Calculated properties

HfMoZr6O16 (I222)
functional: SevenNet-l3i5 (machine-learned potential)
unit cell volume: 703.3 Å³
number of formula units Z: 2
volume per atom: 14.65 Å³

monoclinic Ag₁₆Be₇NiGe₈S₃₂ (C2)
functional: r2SCAN
unit cell volume (Z = 2): 2545 Å³
volume per atom: 19.88 Å³

rhombohedral ordered InP₀.₄As₀.₆ (R3m)
functional: GFN1-xTB (tight binding)
unit cell volume (hexagonal axes): 822.3 Å³
number of atoms in the cell: 30
volume per atom: 27.41 Å³

B3P2Sb (Imm2)
functional: r2SCAN
unit cell volume (Z = 2): 162.2 Å³
volume per atom: 13.52 Å³

tetragonal Ta₃In intermetallic (P4/mmm)
functional: HSE06
unit cell volume (Z = 1): 74.78 Å³

orthorhombic lithium copper iodide Li₃CuI₄ (Amm2)
functional: r2SCAN
unit cell volume (Z = 2): 499.3 Å³

hexagonal thallium iodide TlI (P6₃/mmc)
functional: r²SCAN+rVV10
unit cell volume (4 atoms): 210.6 Å³

rock-salt LiH
functional: PBEsol
unit cell volume (Z = 4): 62.74 Å³

cubic rubidium iron hydride Rb₃FeH₆ (Fm-3m)
functional: PBEsol
unit cell volume (40 atoms): 614.0 Å³

Ti2CuAu3 (P4mm)
functional: PET-OMat-S (machine-learned potential)
unit cell volume (Z = 1): 97.66 Å³
volume per atom: 16.28 Å³

orthorhombic yttrium beryllium oxide Y₂BeO₄ (Pnma)
functional: r2SCAN
unit cell volume (Z = 4): 363.4 Å³
volume per atom: 12.98 Å³

CoCu3 (R-3m)
functional: AM05
unit cell volume (hexagonal axes): 132.7 Å³
number of formula units Z: 3
volume per atom: 11.06 Å³